Simulation summary

AgCo2 (space group #140) (on the lattice of Co2Cu) was studied in HSE06 hybrid DFT, where its calculated energy gap equals 0.00 eV. KCrP2O7 (space group P21/c) was studied in HSE06 hybrid DFT, where its calculated energy gap equals 5.30 eV. The (11-20) surface of La2PdPt3Sn2 (space group #156) (11.5 Å film) was studied in HSE06 hybrid DFT, where its calculated energy gap equals 0.00 eV. NiO6RhRu (space group #163) was studied in r2SCAN+U, where its calculated energy gap equals 0.29 eV.